Crystal  Space group  Case  Method  Result
orthorhombic ZrSi₂  Cmcm  -  PET-OMat-S (machine-learned potential)  lowest zone-centre optic mode frequency (negative when imaginary) 148.9 cm^-1
orthorhombic CaAu₂  Imma  -  PET-OMat-S (machine-learned potential)  lowest zone-centre optic mode frequency (negative when imaginary) 37.30 cm^-1
SrSnS2  P4/mmm  -  optB88-vdW  lowest zone-centre optic mode frequency (negative when imaginary) -93.22 cm^-1
trigonal RaMnTeO₆  P312  -  PBEsol  lowest zone-centre optic mode frequency (negative when imaginary) 79.57 cm^-1
cubic PdCuIn₂  Fm3̄m  -  r2SCAN  lowest zone-centre optic mode frequency (negative when imaginary) 84.78 cm^-1
trigonal Sn₂GeSe₃  P3m1  biaxial ε∥ = +1.6%, (112̄0) plane  r2SCAN  lowest zone-centre optic mode frequency (negative when imaginary) 38.74 cm^-1
tetragonal LaCoGa₃  I4mm  -  PET-OMat-S (machine-learned potential)  lowest zone-centre optic mode frequency (negative when imaginary) 65.97 cm^-1
tetragonal YFe₂Ga₂C  P4/mmm  +3% (001) biaxial strain, out-of-plane dimension fixed  HSE06  lowest zone-centre optic mode frequency (negative when imaginary) 121.5 cm^-1
tetragonal CaIn₂Se₄  I422  -  r2SCAN+D3(BJ)-ATM  lowest zone-centre optic mode frequency (negative when imaginary) 24.86 cm^-1; average high-frequency dielectric constant 6.702; n∞ (orientational average) 2.589; signed birefringence (nε − nω) 0.372
tetragonal WMoVCrC₂  P4mm  in the NbMoVCrC₂ lattice  r2SCAN  lowest zone-centre optic mode frequency (negative when imaginary) 120.6 cm^-1
monoclinic KSnFI₂  P2₁/m  biaxial ε∥ = -3%, (001) plane  rVV10  lowest zone-centre optic mode frequency (negative when imaginary) 33.11 cm^-1
KSc2F7  Cmmm  -  PBEsol  lowest zone-centre optic mode frequency (negative when imaginary) 79.57 cm^-1; average high-frequency dielectric constant 2.430; n∞ (orientational average) 1.559